DFT results

r2SCAN run on FeB-type hafnium monosilicide, (001)-oriented surface, HfSi-terminated, with HfSi beneath finished: workfunction = 3.74 eV
r2SCAN run on Sc3IrGa5 in P-62m finished: formation enthalpy = -0.81 eV/atom
r²SCAN+rVV10 run on trigonal YAgCdCl6 in P-31c, trigonal finished: distance between the nearest cadmium and chlorine atoms = 2.63 Å, distance between the nearest yttrium and chlorine atoms = 2.64 Å, distance between the nearest silver and chlorine atoms = 2.75 Å
r2SCAN run on orthorhombic ordered Hf1.5Zr0.5Co in Pmc21, orthorhombic finished: unscreened free-carrier plasma energy ħω_p = 3.00 eV, minimum unscreened ħω_p over polarizations = 2.39 eV, lowest bulk plasmon energy = 17.01 eV, absorptance averaged over the solar spectrum in the opaque limit = 46 %, visible light transmittance of a 10 nm film = 20 %, width of the hyperbolic frequency range = 0.00 eV
HSE06+SOC run on Ge3F8 in P21/c, electrons finished: largest ratio of power factor to scattering time at 300 K = 17 ×10¹⁰ W/(m K² s), largest ratio of power factor to scattering time at 600 K = 35 ×10¹⁰ W/(m K² s), largest ratio of power factor to scattering time at 900 K = 44 ×10¹⁰ W/(m K² s)
r²SCAN+SOC run on hexagonal V2GaC in P63/mmc, hexagonal, Pb_Ga, 1 in 8 finished: electronic DOS in a window of about ±0.4 eV centered on the Fermi energy = 0.597 states/eV per atom
r2SCAN run on orthorhombic PdCu5Ge2 in Pbam, orthorhombic finished: R at λ = 450 nm = 45 %, R at λ = 550 nm = 66 %, R at λ = 633 nm = 77 %, R at λ = 650 nm = 79 %
r2SCAN run on orthorhombic LaAg7Ga5 in Imm2, orthorhombic finished: resistivity–mean free path product along the worst axis = 23.0 ×10⁻¹⁶ Ω m²
r2SCAN run on trigonal Ba3BiZr2O9 in P-3m1, trigonal finished: electron occupation of the 4d subshell per zirconium atom = 1.8, zirconium 4d band centre (filled states only, Fermi level at zero) = -4.41 eV, electron occupation of the 2p subshell per oxygen atom = 5.1, oxygen 2p band centre (filled states only, Fermi level at zero) = -3.39 eV
r2SCAN run on GdGa3 in P63/mmc finished: max. atomic moment = 7.10 μ_B, μ0M = 0.00 T, Fermi-level spin polarization magnitude = 0.00 %, energy advantage of parallel spin alignment over the best alternative arrangement = -19 meV per magnetic atom
HSE06 run on rhombohedral Ag2ZrBr6 in R-3, rhombohedral finished: calculated band gap Eg = 2.94 eV
r2SCAN run on tetragonal NbRu3 in I4/mmm, tetragonal finished: orbital-resolved DOS at EF for Nb 4d (eV⁻¹ per Nb atom) = 0.65, orbital-resolved DOS at EF for Ru 4d (eV⁻¹ per Ru atom) = 0.92
r²SCAN+rVV10 with HSE06 band edges run on α-tin(II) selenide, F_Se, in the growth that favours it most (remark: further charges may be stable) finished: energy of defect formation with the Fermi level at the gap centre = 0.82 eV
r²SCAN+SOC run on monoclinic Al10Si2O19 in Pm, monoclinic finished: valence-band spin splitting = 0.00 meV, energy separation of the spin-split conduction bands = 0.00 meV
r2SCAN run on cubic Y2PdZn in Fm-3m, cubic finished: elastic stiffness C11 = 122 GPa, elastic stiffness C12 = 59.6 GPa, elastic stiffness C44 = 33.0 GPa
r2SCAN run on orthorhombic lithium tetrathioantimonate in Pmn21, orthorhombic finished: hull distance = 0.0 meV/atom, atomization energy per atom = 3.38 eV/atom, volumetric mass density = 2.56 g/cm³, formation energy with SOC = -0.992 eV/atom